Simulation summary

Within r2SCAN+rVV10, Cs3SrSn2Br9 (space group P-3m1) is found to have a calculated electronic band gap of 2.23 eV.
the cubic NaBr(100)/cubic BaSnO3(100) interface was studied in r2SCAN+rVV10, where its ideal work of separation equals 1.15 J/m², its minimum atom–atom distance between film and substrate equals 2.66 Å and its interface dipole barrier equals 0.666 eV.
Within DFT-r2SCAN, CaLi2GeO4 (space group I-42m, no. 121) is found to have a Ge–O nearest-neighbor distance of 1.76 Å, a Li–O nearest-neighbor distance of 1.96 Å and a Ca–O nearest-neighbor distance of 2.37 Å.
Within r2SCAN+rVV10, the cubic BaF2(111)/monoclinic Bi2Se3O10(110) interface is found to have an ideal work of separation of 0.415 J/m², a minimum atom–atom distance between film and substrate of 2.19 Å and an interface dipole barrier of -0.464 eV.
Within r2SCAN and r2SCAN+rVV10, Sn3SrCs4Se9 (space group R3, no. 146) (remark: signs depend on the cell's orientation) is found to have a linear electrooptic coefficient r33 (ionic term) of 2.62 pm/V, a linear electrooptic coefficient r22 (ionic term) of -1.31 pm/V, a linear electrooptic coefficient r51 (ionic term) of -1.24 pm/V, a linear electrooptic coefficient r13 (ionic term) of -0.37 pm/V, a linear electrooptic coefficient r11 (ionic term) of -0.37 pm/V and a linear electrooptic coefficient r41 (ionic term) of -0.57 pm/V.
Within DFT-r2SCAN, InAg2Sr3 (space group P4/mmm, no. 123) is found to have a plasma frequency of 4.46 eV, a Fermi-surface rms average of vF of 6.10 ×10⁵ m/s, a bulk resistivity × electron mean free path of 17.8 ×10⁻¹⁶ Ω m², a minimum plasma frequency of 3.47 eV, a largest intraband plasma frequency of 4.89 eV and a ρ × λ (best axis) of 14.5 ×10⁻¹⁶ Ω m².
Within DFT-r2SCAN, Sn2Pd5Sr (space group Immm, no. 71) is found to have a L* (CIELAB colour) of 82, an a* value of -1, a CIELAB yellow-blue coordinate b* of 5 and a CIELAB chroma C* of 5.
Within DFT-HSE06, K2Se5 (space group C2/m, no. 12) (at 4 GPa) is found to have a V/N of 25.5 Å³/atom.
Within r2SCAN+rVV10, the cubic GaN(110)/SiO2(101) (I-42d) interface is found to have a minimum atom–atom distance between film and substrate of 1.70 Å.
AuSi3C4As (space group P3m1, no. 156) was studied in DFT-HSE06, where its calculated lowest direct bandgap equals 0.73 eV.
glassy Al29Hf7.4La6.9O32.9N23.8 was studied in r2SCAN+rVV10 (remark: a learned potential made the glass; this method failed its lab check; its conductivities tend to be low), where its Allen-Feldman thermal conductivity at 600 K equals 1.04 W/mK.
Within r2SCAN with HSE06 band edges, La on Ti's site in rhombohedral BaTiO3 (space group R3m) (remark: further charges may be stable) is found to have an emission FWHM at room temperature for electron capture in charge state 0 of 0.67 eV.
Pt4MoV (space group P4/mmm, no. 123) was studied in DFT-r2SCAN, where its absolute value of the spin moment μS at the V site (SOC included) equals 1.29 μB.
Within r2SCAN+rVV10, the fcc Au(111)/paraelectric BaAl2O4(0001) interface is found to have a minimum atom–atom distance between film and substrate of 2.50 Å and an interface dipole barrier of 0.79 eV.
Ag2CdO4 (space group I41/a) was studied in HISS, where its calculated smallest valence-to-conduction band gap at the same k-point equals 2.777 eV.
Within DFT-r2SCAN, Rb3LiPb2F9 (space group P-3m1) is found to have a V/N of 17.8 Å³/atom.
Within G0W0+BSE, POFCl2 (space group P21/c) (at 6 GPa) is found to have a binding energy of the lowest Q = 0 exciton of 2.309 eV, a lowest optically allowed excitonic transition energy of 7.394 eV and a n(589 nm) with excitonic effects of 1.718.
Ni3Hf4P8 (space group P-4m2, no. 115) was studied in DFT-r2SCAN, where its calculated electronic band gap equals 0.00 eV.
LaYCu4 (space group Immm) was studied in DFT-r2SCAN, where its imaginary dielectric function ε2 (interband only) at 3 eV equals 10 and its imaginary dielectric function ε2 (interband only) at 5 eV equals 4.6.
Within DFT-r2SCAN, SnHf3CN (space group P-3m1, no. 164) is found to have an imaginary dielectric function ε2 (interband only) at 3 eV of 14 and an imaginary dielectric function ε2 (interband only) at 5 eV of 8.2.
Ge vacancy in Ge3TeSe2 (space group P3m1) (site 1b at 1/3 2/3 0.32, in the growth that favours it most) was studied in r2SCAN+rVV10 with HSE06 band edges, where its E_f(q = 0, EF = E_VBM) equals 0.20 eV, its E_f(q = -1, EF = E_VBM) equals 0.21 eV and its E_f(q = -2, EF = E_VBM) equals 0.21 eV.
Within r2SCAN+rVV10, TlRbSiTeSe2 (space group C2/m, no. 12) is found to have a principal EFG component Vzz at the Rb site of 2.31 ×10²¹ V/m², an electric field gradient asymmetry η at the rubidium nucleus of 0.93, a magnitude of CQ(Rb) of 7.45 MHz, a Rb NQR frequency ν_NQR (highest line) of 4.23 MHz, a principal EFG component Vzz at the Tl site of 15.3 ×10²¹ V/m² and an electric field gradient asymmetry η at the thallium nucleus of 0.99.
the ordered K0.5Li0.5CuBr2(001) surface (space group I222, no. 23) (4.2 Å film) was studied in HSE12s, where its surface ionization energy equals 6.73 eV.
AlInBa (space group Pnma, no. 62) was studied in DFT-r2SCAN, where its modulus of elasticity in shear equals 28.6 GPa, its Young's modulus of elasticity equals 67.9 GPa, its Poisson ratio equals 0.19, its volumetric mass density equals 5.17 g cm⁻³, its modulus of hydrostatic compression equals 35.7 GPa and its universal anisotropy equals 0.56.
Within DFT-HSE06, the (001) surface of CoGa2S4 (space group I-4) (ending in half a plane of Ga over 2 S, from the bulk band edges) is found to have a surface ionization energy of 6.91 eV.
skutterudite RhAs3 was studied in B3LYP, where its formation energy per atom equals -0.47 eV/atom.
Within DFT-HSE06, a titanium-on-calcium antisite (Ti_Ca) in Ti3Ca2O8 (space group C2/m, no. 12) (remark: further charges may be stable) is found to have a transition level ε(+3/+2) measured from the VBM of 0.88 eV, a transition level ε(+3/+2) measured down from the CBM of 3.53 eV, a transition level ε(+2/+1) measured from the VBM of 3.77 eV and a transition level ε(+2/+1) measured down from the CBM of 0.65 eV.
Within r2SCAN+rVV10, the (0001) surface of In13Ga3Sb22 (space group P3m1) is found to have a surface energy of 0.48 J/m².
Within DFT-r2SCAN, LaTaB4 (space group P6/mmm) is found to have a formation energy per atom of -0.63 eV/atom.
tetragonal MoCoSr2O6 was studied in DFT-r2SCAN, where its calculated electronic band gap equals 0.60 eV.
Rb2TeO2F4 (space group C2/m, no. 12) was studied in r2SCAN+D4, where its low-frequency dielectric constant equals 6.1.
Within DFT-r2SCAN, orthorhombic CdP2 is found to have a m*h,b of 0.49 m_0, a hole effective mass along c of 0.52 m_0 and a mh* (∥ a) of 1.4 m_0.